trigonal CoSb2O6 (No. 162) (T/K = 300) was studied in r2SCAN+U, where its κL along a equals 14 W m-1 K-1, its lattice thermal conductivity κl in the b direction equals 14 W m-1 K-1 and its κ_lat (c axis) equals 9.3 W m-1 K-1.

monoclinic KLa2TaO6 (No. 12) (T/K = 300) was studied in r2SCAN, where its κL along a equals 3.9 W m-1 K-1, its lattice thermal conductivity κl in the b direction equals 4.5 W m-1 K-1 and its κ_lat (c axis) equals 3.1 W m-1 K-1.

Within r2SCAN, K2NiF4-type Ca2SiO4 (T/K = 300) is found to have a κL along a of 18 W m-1 K-1, a lattice thermal conductivity κl in the b direction of 18 W m-1 K-1 and a κ_lat (c axis) of 13 W m-1 K-1.

Within r2SCAN, orthorhombic ScNbIr2Bi2 (No. 31) (T/K = 300) is found to have a phononic part of the thermal conductivity of 8.7 W m-1 K-1, a lattice thermal conductivity κ_pure of isotopically pure material of 8.7 W m-1 K-1, a phonon thermal conductivity κph in grains of size 100 nm of 4.7 W m-1 K-1, a lattice thermal diffusivity (D_lat) of 4.7 mm²/s, an isochoric heat capacity per unit volume of 1.83 MJ/(m³ K) and a heat-capacity-weighted anharmonic phonon linewidth as a percentage of frequency of 0.56.

Within r2SCAN, tetragonal PtSO4 (No. 84) (T/K = 300) is found to have a phononic part of the thermal conductivity of 20 W m-1 K-1, a lattice thermal conductivity κ_pure of isotopically pure material of 21 W m-1 K-1, a phonon thermal conductivity κph in grains of size 100 nm of 11 W m-1 K-1, a lattice thermal diffusivity (D_lat) of 11 mm²/s, an isochoric heat capacity per unit volume of 1.92 MJ/(m³ K) and a heat-capacity-weighted anharmonic phonon linewidth as a percentage of frequency of 0.83.

Measurements on AlF3 (phase not stated) find a thermal conductivity of 0.31 W/(m K) (cross-plane, 0.194-0.544 um film on sapphire). alpha-AlF3 (R-3c) (at 300 K) was studied in r2SCAN, where its κL along a equals 18 W m-1 K-1, its lattice thermal conductivity κl in the b direction equals 18 W m-1 K-1 and its κ_lat (c axis) equals 26 W m-1 K-1.

Within r2SCAN, Ba2Mg3F10 (C2/m) (at 300 K) is found to have a κL along a of 1.8 W m-1 K-1, a lattice thermal conductivity κl in the b direction of 1.8 W m-1 K-1 and a κ_lat (c axis) of 1.4 W m-1 K-1.

Experimentally, ZnSnAs2 (I-42d) has a thermal conductivity of 7.4 W/(m K) (298 K). Experimentally, ZnSnAs2 (chalcopyrite, I-42d) has a thermal conductivity of 15 W/(m K) (300 K). Within r2SCAN+rVV10, rhombohedral ZnSnAs2 (No. 160) (T/K = 300) is found to have a κL along a of 18 W m-1 K-1, a lattice thermal conductivity κl in the b direction of 18 W m-1 K-1 and a κ_lat (c axis) of 10 W m-1 K-1.

trigonal V2C (No. 164) (T/K = 600) was studied in r2SCAN (remark: metallic, and in good metals electrons carry most of the heat; by r2SCAN, their part is 30 W/(m K) at 300 K; the lattice part leaves out scattering by electrons, so may be too high), where its κL along a equals 80 W m-1 K-1, its lattice thermal conductivity κl in the b direction equals 80 W m-1 K-1 and its κ_lat (c axis) equals 27 W m-1 K-1.

Within r2SCAN+rVV10, triclinic InPSe2S2 (No. 1) (T/K = 300) is found to have a phononic part of the thermal conductivity of 3.0 W m-1 K-1, a lattice thermal conductivity κ_pure of isotopically pure material of 3.0 W m-1 K-1, a phonon thermal conductivity κph in grains of size 100 nm of 1.9 W m-1 K-1, a lattice thermal diffusivity (D_lat) of 2.1 mm²/s, an isochoric heat capacity per unit volume of 1.42 MJ/(m³ K) and a heat-capacity-weighted anharmonic phonon linewidth as a percentage of frequency of 1.3.

monoclinic CaMgF4 (No. 15) (T/K = 600) was studied in r2SCAN, where its κL along a equals 2.8 W m-1 K-1, its lattice thermal conductivity κl in the b direction equals 2.1 W m-1 K-1 and its κ_lat (c axis) equals 2.8 W m-1 K-1.

Within r2SCAN, monoclinic Cs2IrTe3O12 (No. 12) (T/K = 600) is found to have a κL along a of 1.7 W m-1 K-1, a lattice thermal conductivity κl in the b direction of 2.0 W m-1 K-1 and a κ_lat (c axis) of 1.8 W m-1 K-1.

Within r2SCAN, orthorhombic MoGe2 (No. 62) (T/K = 600) (remark: metallic, and in good metals electrons carry most of the heat; the lattice part leaves out scattering by electrons, so may be too high) is found to have a κL along a of 8.1 W m-1 K-1, a lattice thermal conductivity κl in the b direction of 9.0 W m-1 K-1 and a κ_lat (c axis) of 7.3 W m-1 K-1.

Within r2SCAN, monoclinic Mg2VO3(PO4) (No. 8) (T/K = 300) is found to have a κL along a of 2.7 W m-1 K-1, a lattice thermal conductivity κl in the b direction of 2.7 W m-1 K-1 and a κ_lat (c axis) of 3.1 W m-1 K-1.

Within r2SCAN+U, triclinic Mg2MnSbO6 (No. 1) (T/K = 600) is found to have a phononic part of the thermal conductivity of 5.4 W m-1 K-1, a lattice thermal conductivity κ_pure of isotopically pure material of 5.4 W m-1 K-1, a phonon thermal conductivity κph in grains of size 100 nm of 4.1 W m-1 K-1, a lattice thermal diffusivity (D_lat) of 1.5 mm²/s, an isochoric heat capacity per unit volume of 3.59 MJ/(m³ K) and a heat-capacity-weighted anharmonic phonon linewidth as a percentage of frequency of 2.8.

Within r2SCAN+U, orthorhombic Y2CrSbO7 (No. 74) (T/K = 600) is found to have a phononic part of the thermal conductivity of 2.2 W m-1 K-1, a lattice thermal conductivity κ_pure of isotopically pure material of 2.2 W m-1 K-1, a phonon thermal conductivity κph in grains of size 100 nm of 1.9 W m-1 K-1, a lattice thermal diffusivity (D_lat) of 0.69 mm²/s, an isochoric heat capacity per unit volume of 3.18 MJ/(m³ K) and a heat-capacity-weighted anharmonic phonon linewidth as a percentage of frequency of 7.0.

Within r2SCAN+U, rhombohedral KV(SO4)2 (No. 148) (T/K = 600) is found to have a phononic part of the thermal conductivity of 1.4 W m-1 K-1, a lattice thermal conductivity κ_pure of isotopically pure material of 1.4 W m-1 K-1, a phonon thermal conductivity κph in grains of size 100 nm of 1.3 W m-1 K-1, a lattice thermal diffusivity (D_lat) of 0.52 mm²/s, an isochoric heat capacity per unit volume of 2.70 MJ/(m³ K) and a heat-capacity-weighted anharmonic phonon linewidth as a percentage of frequency of 6.6.

monoclinic Y2CoPdO6 (No. 14) (T/K = 600) was studied in r2SCAN+U, where its κL along a equals 2.8 W m-1 K-1, its lattice thermal conductivity κl in the b direction equals 3.2 W m-1 K-1 and its κ_lat (c axis) equals 2.7 W m-1 K-1.

Within r2SCAN+U, trigonal NiPt2O6 (No. 162) (T/K = 600) (remark: metallic, and in good metals electrons carry most of the heat; the lattice part leaves out scattering by electrons, so may be too high) is found to have a κL along a of 12 W m-1 K-1, a lattice thermal conductivity κl in the b direction of 12 W m-1 K-1 and a κ_lat (c axis) of 5.0 W m-1 K-1.

SrNi2Fe(PO4)3 (Imma) (at 600 K) was studied in r2SCAN+U, where its phononic part of the thermal conductivity equals 2.7 W m-1 K-1, its lattice thermal conductivity κ_pure of isotopically pure material equals 2.7 W m-1 K-1, its phonon thermal conductivity κph in grains of size 100 nm equals 2.2 W m-1 K-1, its lattice thermal diffusivity (D_lat) equals 0.88 mm²/s, its isochoric heat capacity per unit volume equals 3.08 MJ/(m³ K) and its heat-capacity-weighted anharmonic phonon linewidth as a percentage of frequency equals 3.0.

Within r2SCAN, Y3Au3Sb4 (I-43d) (at 600 K) is found to have a phononic part of the thermal conductivity of 0.73 W m-1 K-1, a lattice thermal conductivity κ_pure of isotopically pure material of 0.73 W m-1 K-1, a phonon thermal conductivity κph in grains of size 100 nm of 0.58 W m-1 K-1, a lattice thermal diffusivity (D_lat) of 0.43 mm²/s, an isochoric heat capacity per unit volume of 1.69 MJ/(m³ K) and a heat-capacity-weighted anharmonic phonon linewidth as a percentage of frequency of 3.8.

trigonal SrCa2S3 (No. 164) (T/K = 300) was studied in r2SCAN, where its phononic part of the thermal conductivity equals 9.0 W m-1 K-1, its lattice thermal conductivity κ_pure of isotopically pure material equals 9.3 W m-1 K-1, its phonon thermal conductivity κph in grains of size 100 nm equals 6.1 W m-1 K-1, its lattice thermal diffusivity (D_lat) equals 5.8 mm²/s, its isochoric heat capacity per unit volume equals 1.57 MJ/(m³ K) and its heat-capacity-weighted anharmonic phonon linewidth as a percentage of frequency equals 0.84.

Within r2SCAN+rVV10, cubic ordered Hg0.75Zn0.25S (No. 215) (T/K = 300) is found to have a phononic part of the thermal conductivity of 0.57 W m-1 K-1, a lattice thermal conductivity κ_pure of isotopically pure material of 0.57 W m-1 K-1, a phonon thermal conductivity κph in grains of size 100 nm of 0.51 W m-1 K-1, a lattice thermal diffusivity (D_lat) of 0.35 mm²/s, an isochoric heat capacity per unit volume of 1.62 MJ/(m³ K) and a heat-capacity-weighted anharmonic phonon linewidth as a percentage of frequency of 6.9.

orthorhombic LaYGa2O6 (No. 26) (T/K = 600) was studied in r2SCAN, where its κL along a equals 2.7 W m-1 K-1, its lattice thermal conductivity κl in the b direction equals 2.9 W m-1 K-1 and its κ_lat (c axis) equals 2.7 W m-1 K-1.